Q: What does r2SCAN+rVV10 give for SnGe7Te8 [R3m] (at 300 K)?
A: The lattice thermal conductivity is 2.3 W/(m K), the isotopically pure lattice thermal conductivity is 2.4 W/(m K), the lattice thermal conductivity in 100 nm grains is 1.9 W/(m K), the lattice thermal diffusivity is 1.6 mm²/s, the isochoric heat capacity is 1.45 MJ/(m³ K) and the heat capacity weighted anharmonic linewidth percent of frequency is 1.8.

Q: What does HSE give for K2SiH5F [I4mm]?
A: The calculated least direct gap is 4.32 eV and the calculated band gap with spin-orbit coupling is 3.93 eV.

Task: estimate the r²SCAN result for ordered Cs$_{0.5}$K$_{0.5}$Br [Fm$\bar{3}$m].
Answer: lowest optical phonon at the zone centre (negative if imaginary) 65.44 cm⁻¹, mean electronic relative permittivity 2.786, long-wavelength refractive index (mean over directions) 1.669 and birefringence (extraordinary less ordinary index) 0.000

Q: What does r2SCAN+rVV10 give for Bi$_2$Se$_4$Sn [R$\bar{3}$m]?
A: The distance to the next valence band is 0.50 eV.

Task: estimate the r2SCAN+rVV10 with HSE06 band edges result for $\mathrm{V_{Cd}}$ in Cd$_2$HgSeTe$_2$ [Cmc2$_1$] (remark: further charges may be stable).
Answer: emission width at 300 K (hole capture at charge -1) 0.27 eV

Task: estimate the r²SCAN result for PbPdSi(P2O7)2 [P21/m].
Answer: elastic constant (C11) 110 GPa, elastic constant (C12) 21.9 GPa, elastic constant (C13) 19.8 GPa, elastic constant (C22) 140 GPa, elastic constant (C23) 58.7 GPa and elastic constant (C33) 194 GPa

Task: estimate the DD-RSH-CAM result for $\mathrm{H_{i}}$ in CaO$_6$V$_2$ [C2/m].
Answer: transition level above valence band (+1/0) 2.76 eV and transition level below conduction band (+1/0) 3.65 eV

Q: What does r²SCAN give for In$_7$Ni$_5$Sc [Imm2]?
A: The states at the Fermi level is 0.58 per eV per atom.